Computed values

Task: estimate the PW91 result for B2 MnPd (Pm-3m).
Answer: volume of the unit cell 29.99 Å³ and number of formula units Z 1

Task: estimate the r2SCAN meta-GGA result for KRu2P2 (I4/mmm).
Answer: unit-cell volume (Z = 2) 202.3 Å³

Task: estimate the DFT (PBEsol) result for Cu4TaNb3O12 (C2).
Answer: volume of the conventional unit cell 552.2 Å³ and number of formula units Z 2

Q: What does PET-OMat-S (machine-learned potential) give for CdCu2O3 (I-4m2)?
A: The cell volume V is 152.1 Å³ and the number of atoms in the cell is 12.

Q: What does DFT (PBEsol) give for CsAlSiO4 (P1)?
A: The unit cell volume is 455.2 Å³ and the number of atoms in the cell is 28.

Task: estimate the r2SCAN meta-GGA result for TiSnGeO6 (P-31c).
Answer: cell volume (Z = 2) 188.3 Å³ and volume per atom 10.46 Å³

Task: estimate the r2SCAN+U result for Cs3CoO3Br (P-1).
Answer: cell volume V 427.4 Å³, number of formula units Z 2 and volume per atom 26.71 Å³

Task: estimate the DFT (PBEsol) result for W2Re4CN (P-6m2).
Answer: unit-cell volume 99.36 Å³ and number of atoms in the cell 8

Task: estimate the DFT (PBEsol) result for Ca7MgSeSTe6 (Pm).
Answer: unit-cell volume (Z = 1) 566.0 Å³

Q: What does r2SCAN+D3(BJ)-ATM give for BiAs3S2Te4 (R3m)?
A: The cell volume V (hexagonal axes, 30 atoms) is 800.1 Å³.

Q: What does r2SCAN+U give for CuPd3O6 (Cmmm)?
A: The conventional cell volume (20 atoms) is 218.6 Å³.

Task: estimate the PET-OMat-S (machine-learned potential) result for TiAl3-type Pd3In (I4/mmm).
Answer: volume of the unit cell 131.6 Å³ and number of atoms in the cell 8

Task: estimate the r2SCAN meta-GGA result for Y2MgAs2Te (P4/nmm).
Answer: unit-cell volume (Z = 2) 302.9 Å³

Task: estimate the DFT-LDA result for HfMo4Se9Te (P3m1).
Answer: conventional cell volume 300.5 Å³ and number of formula units Z 1

Task: estimate the DFT-LDA result for ScZnGaIn (Pmmm).
Answer: unit cell volume (4 atoms) 69.51 Å³

Task: estimate the DFT (PBEsol) result for SrNi3O4 (Pm-3n).
Answer: unit cell volume (Z = 2) 167.3 Å³